Calculated properties

r2SCAN predicts that TmCd2(10-10) (P6/mmm) (terminated by Cd over Tm) has a specific surface energy of 1.26 J m⁻². r2SCAN gives monoclinic ZnWO4(010) a specific surface energy of 0.47 J m⁻². r2SCAN+rVV10 gives Ag4TeS5(112) (I4/m) a specific surface energy of 0.62 J m⁻². r2SCAN+rVV10 predicts that PdSiSe3(001) (C2/m) has a specific surface energy of 0.16 J m⁻². r2SCAN+rVV10 predicts that the (100) surface of Ti5Si (Cmmm) (5.9 Å film) has a specific surface energy of 2.02 J m⁻². r2SCAN+rVV10 predicts that orthorhombic perovskite NaPaO3(121) has a specific surface energy of 1.23 J m⁻². r2SCAN gives the (120) surface of Mg3CdSe4 (Pmn21) a specific surface energy of 0.45 J m⁻². r2SCAN gives the (116) surface of Zr8Ta3SbO26 (C2) a specific surface energy of 1.41 J m⁻². r2SCAN predicts that C15 LaRh2(210) (Fd-3m) has a specific surface energy of 1.64 J m⁻². r2SCAN predicts that Zr3C(01-12) (R-3m) (terminated by Zr over ZrC) has a specific surface energy of 1.94 J m⁻². r2SCAN predicts that the (111) surface of HfWRe2N6 (Amm2) has a specific surface energy of 2.44 J m⁻². r2SCAN+rVV10 gives LaGeBi(131) (Cmcm) a specific surface energy of 0.89 J m⁻².